With vdW-DF3-opt2, we obtain for tetragonal ZrTiCu2Si4 in No. 99 a unit cell volume of 116.1 Å³ and a number of formula units Z of 1.

Calculations on monoclinic WTi3O8 in No. 12 with DFT (LDA) (remark: doubtful) yield a unit cell volume (Z = 2) of 248.4 Å³ and a volume per atom of 10.35 Å³.

With PBE+D3(BJ), we obtain for monoclinic Zr2S2SeTe in No. 6 a unit cell volume of 146.3 Å³ and a number of atoms in the cell of 6.

Calculations on orthorhombic HfSnS3Se in No. 44 with PET-OMAD-S (machine-learned potential) yield a unit cell volume of 563.4 Å³ and a number of formula units Z of 4.